First-principles data

Compound & Space group & Theory & Result \\
\hline
Ca3CdC4O12 & P-1 & GGA-PBE & unit cell volume (Z = 1) 255.8 Å³ \\
AtF3 & Cmcm, no. 63 & rev-vdW-DF2 & unit cell volume (Z = 4) 289.2 Å³ \\
CsRbY2Se4 & P-6m2 & r²SCAN & unit cell volume 253.0 Å³; number of atoms in the cell 8; volume per atom 31.62 Å³ \\
Bi7NiZr3 & Pnma, no. 62 & r²SCAN & unit cell volume (44 atoms) 1116 Å³ \\
ThLiNS & R-3m, no. 166 & r²SCAN & unit cell volume (hexagonal axes) 429.8 Å³; number of atoms in the cell 24 \\
Bi3AgS6 & P-1, no. 2 & PET-OMat-S (machine-learned potential) & unit cell volume 253.6 Å³; number of atoms in the cell 10 \\
Li2Sc & I4/mmm, no. 139 & PET-OMat-S (machine-learned potential) & unit cell volume 121.8 Å³; number of atoms in the cell 6 \\
VCrGaC & P63mc & GGA-PBEsol & unit cell volume 89.32 Å³; number of formula units Z 2 \\